Calculated properties

| crystal | symmetry | system | method | calculated direct gap Eg,dir [eV] | experiment |
|---|---|---|---|---|---|
| marcasite-type ruthenium diarsenide | - | - | HSE06 hybrid DFT | 1.417 | - |
| cubic boron monoarsenide | F-43m | +2.4% biaxial strain parallel to (111) | GFN1-xTB (tight binding) | 3.098 | unstrained BAs (F-43m): smallest direct gap 4.12 eV (298 K, ellipsometry) |
| CdZnW2O8 | P2 | +3% uniaxial strain along [010] | HSE06@PBE | 4.758 | - |
| yellow thallous iodide | - | - | HSE06@PBE | 2.628 | band gap 2.8 eV |